hcp cobalt metal, +3% shear, axes [1-100] and [0001]
functional: HSE06
remark: doubtful: it relaxed to a cell whose proportions differ from the given one's by over 8%
theoretical band gap: 0.0 eV
observed: unstrained Co (P63/mmc): band gap = 0 eV (a metal, no gap)

Li8TeSe3O16 (space group P2)
functional: evGW0@PBEsol
theoretical band gap: 5.4 eV

AuRhS2 (space group R-3m)
functional: r2SCAN
theoretical band gap: 0.9 eV

PdCaAs2 (space group Cmcm), (001) surface plane, 9.3 Å thin film
functional: MS-B86bl
theoretical band gap: 0.0 eV